Computed values

Q: What does rSCAN give for ordered In0.5Ga0.5As (No. 123)?
A: The density of states within about 0.4 eV of the Fermi energy is 0.479 states/eV per atom.

Task: estimate the r2SCAN+U+rVV10 result for VTl2I4Cl2 (No. 12).
Answer: V-site μ_spin magnitude (incl. SOC) 1.06 μB and spin contribution to the total magnetic moment with SOC 1.02 μB per formula unit

Q: What does r²SCAN give for Al6Y2Ca (No. 191)?
A: The zz component of the Ca electric-field-gradient tensor in its principal axis system is -0.83 ×10²¹ V/m², the ηQ(Ca) is 0.00, the magnitude of e²qQ/h at the Ca site is 0.817 MHz, the highest-frequency Ca NQR line is 0.175 MHz, the zz component of the Y electric-field-gradient tensor in its principal axis system is -4.06 ×10²¹ V/m² and the ηQ(Y) is 0.00.

Q: What does r²SCAN give for Ni2ScLa (No. 38)?
A: The number of 5d electrons per lanthanum atom in filled states is 2.7, the lanthanum 5d band centre (filled states only, Fermi level at zero) is -2.18 eV, the number of 4f electrons per lanthanum atom in filled states is 0.2, the lanthanum 4f band centre (filled states only, Fermi level at zero) is -1.54 eV, the number of 3d electrons per scandium atom in filled states is 1.7 and the scandium 3d band centre (filled states only, Fermi level at zero) is -1.75 eV.

Q: What does r²SCAN give for a defect pair of a C substitutional on N and a C substitutional on B in h-boron nitride (No. 194)?
A: The (0/+1) donor level above the valence band is 0.18 eV and the (−1/0) acceptor level above the valence band is 4.72 eV.

Q: What does r²SCAN give for Ti6PdMgS12 (No. 12)?
A: The formation energy is -1.49 eV per atom.

Q: What does PBE0 give for AgBiS2 (silver bismuth sulphide) (No. 166)?
A: The calculated electronic band gap is 1.78 eV.
Measurements on AgBiS2 (phase not stated) find a band gap of 0.9 eV (reflectivity).

Task: estimate the r2SCAN+rVV10 with HSE06 band edges result for the YZn (110) (Pm-3m)/C (110) (Fd-3m) interface, fit 4 (remark: this method failed a lab check: a barrier's change between two metals on one substrate).
Answer: Schottky barrier Φn 4.30 eV and Schottky barrier Φp 1.00 eV

Task: estimate the r²SCAN result for AlNi4Y2Ge3 (No. 115).
Answer: spectral width of the hyperbolic regime 0.00 eV and ⟨ε2^inter⟩ (800–2500 nm) 30

Q: What does r2SCAN with HSE06 band edges give for a vacancy on the Si sublattice in MgCu2SiSe2S2 (No. 42)?
A: The no. of unpaired electrons for defect charge -1 is 1 and the no. of unpaired electrons for defect charge -3 is 1.

Task: estimate the GGA-PBEsol result for the V3B2 (101) surface (No. 127) (7.9 Å thick).
Answer: work function 3.96 eV

Q: What does r²SCAN give for OsNiLuSi2 (No. 119)?
A: The D(EF) is 0.37 per eV per atom.

Q: What does r²SCAN give for Co2Y2SiC (No. 71) (remark: The state that began with all its spins parallel has moments of quite other sizes, and lies 34 meV per spin above this order in r2SCAN, which is far less than in the model. So its spins don't follow the model, and none of these values can be relied on)?
A: The Néel temperature TN is 331 K, the mean-field estimate of the ordering temperature is 524 K and the magnon bandwidth W is 523 meV.

Q: What does r²SCAN give for Al5InN6 (No. 146)?
A: The G_VRH is 115.6 GPa, the Young's modulus E in the Hill approximation is 290.3 GPa, the C11 is 369.8 GPa, the C12 is 133.0 GPa and the C13 is 104.2 GPa.

Task: estimate the r2SCAN+U and HSE06 result for VTiO4 (No. 14) (remark: has imaginary modes).
Answer: high-frequency dielectric constant 6.87, refractive index (RI) 2.62, linear birefringence 0.052, sub-bandgap reflectance 0.201, high-frequency polarizability α∞ 9.60 Å³ per formula unit and ωLO,max 863 cm⁻¹

Q: What does r²SCAN give for FeCrV4 (No. 12)?
A: The stiffness matrix element C44 is 74.4 GPa, the stiffness matrix element C55 is 89.6 GPa, the stiffness matrix element C66 is 68.9 GPa, the stiffness matrix element C15 is 22.4 GPa, the stiffness matrix element C25 is 1.5 GPa and the stiffness matrix element C35 is -21.8 GPa.